Simulation summary

lithium tantalum niobium oxide (Li8TaNb7O24) (R3), tantalum-on-niobium antisite defect, site 9b at 0.0 0.5 0.28 by DFT-HSE06 (remark: further charges may be stable) => transition level above valence band (+4/0) 0.98 eV, transition level below conduction band (+4/0) 4.14 eV
In3AsP2 (Cc), indium monovacancy, site 4a at 0.01 0.41 0.01 by DFT-HSE06 (remark: further charges may be stable) => transition level above valence band (+1/-3) 0.96 eV, transition level below conduction band (+1/-3) 0.11 eV
ordered In0.5Al0.5P (P-4m2), substitutional cerium on the indium site by r2SCAN with HSE06 band edges => transition level above valence band (+1/0) 0.40 eV, transition level below conduction band (+1/0) 1.88 eV
Cu2S (P43212), Zn on Cu's site by r2SCAN with HSE06 band edges => transition level above valence band (+1/0) 1.72 eV, transition level below conduction band (+1/0) 0.02 eV